Calculated properties

| Formula | Space group | Method | Volume of the conventional unit cell [Å³] | Number of formula units Z |
|---|---|---|---|---|
| Zr4Mo4SiGe3 | Pm | HSE06 | 205.2 | 1 |